monoclinic CaTiF5 (C2/c, monoclinic) by HISS -> net magnetic moment 1.00 μB per formula unit
cubic CrFeCoSi (F-43m, cubic) by PBEsol+SOC -> magnetic moment 3.00 μB per formula unit
trigonal Eu6Pt2Au (P-31m, trigonal) by DFT-PBEsol (remark: another spin order may be lower) -> total spin moment per formula unit 41.90 μB
ScTaRh2 (Fm-3m) by DFT (r2SCAN) -> net moment 0.00 μB/formula unit
orthorhombic CaRh3Si2 (Imma, orthorhombic) by DFT (r2SCAN) -> total magnetic moment per formula unit 0.00 μB
tetragonal VPt2Zn (I4/mmm, tetragonal) by DFT (r2SCAN) -> total magnetic moment 0.00 μB per formula unit
rhombohedral TlFeO3 (R3m, rhombohedral) by DFT (r2SCAN) -> magnetic moment 0.00 μB/formula unit
hexagonal CoCu (P-6m2, hexagonal) by DFT (r2SCAN) -> net moment 1.78 μB per formula unit